First-principles data

- ordered MgTe<sub>0.2</sub>Se<sub>0.8</sub>(1110) surface (I-4m2), outermost layer Mg<sub>5</sub>TeSe<sub>4</sub>, subsurface Mg<sub>5</sub>TeSe<sub>4</sub>, from the bulk band edges: HSE06 E<sub>vac</sub> − E<sub>CBM</sub> 3.32 eV
- Sr2Pt2Ga (Immm): r²SCAN formation energy per atom -0.91 eV atom⁻¹
- Pu<sub>3</sub>UK<sub>4</sub>O<sub>12</sub> (Immm): r²SCAN E above hull 39 meV atom⁻¹, cohesive energy (E<sub>coh</sub>) 5.53 eV atom⁻¹, ρ 6.92 g/cm³
- Bi<sub>4</sub>Mg<sub>2</sub>Ba<sub>3</sub> (C2/m): r2SCAN+rVV10 electron density-of-states effective mass 2.4 m_0, conduction band effective density of states N<sub>c</sub> at 300 K 9.5e+19 per cm³, separation between the lowest conduction band and the next one of the same spin 0.00 eV, effective mass of a hole (m*<sub>h</sub>) 0.44 m_0, density of states effective mass of holes 0.75 m_0, VB effective density of states at 300 K 1.6e+19 per cm³
- lanthanum chromate(V) (I4<sub>1</sub>/amd): HSE06 high-frequency relative permittivity 3.91, index of refraction 1.98, linear birefringence 0.194, reflectance in the transparent region below the gap 0.108, electronic polarizability 10.6 Å³ per formula unit
- Sn<sub>3</sub>Ti<sub>2</sub>Zr<sub>3</sub> (P6<sub>3</sub>/mcm): r²SCAN DOS at E<sub>F</sub> with SOC 0.54 per eV per atom
- SrNi2As2 (I4/mmm), neutral Sr vacancy, Sr-rich: r²SCAN E<sub>f</sub> 3.38 eV
- BaTe2O6 (Cmcm): r²SCAN thermal pressure coefficient along the a axis at 300 K 3.3 MPa/K, temperature derivative of thermal pressure in the b direction at 300 K 3.0 MPa/K, ∂P<sub>c</sub>/∂T at constant strain at 300 K 3.1 MPa/K
- hexagonal promethium(III) oxide: r²SCAN mean atomic volume 15.1 Å³/atom
- InCuY (Pmma): r²SCAN average Bader volume of Y 16.6 Å3, average Bader volume of Cu 20.2 Å3, average Bader volume of In 26.6 Å3
- MgCu<sub>2</sub>F<sub>6</sub> (Pnnm): HSE06 calculated minimum direct energy gap 4.85 eV
- NiGeS<sub>3</sub> (Amm2): r2SCAN+rVV10 shifted to the HSE06 gap calculated blueshift of the absorption onset from the bandgap 0.31 eV, energy at which direct absorption first reaches 10 per micrometre 3.22 eV, direct optical absorption coefficient α at λ = 589 nm 0.00 per μm, ideal solar cell efficiency η (thickness L = 0.5 μm, direct absorption) 12.0 %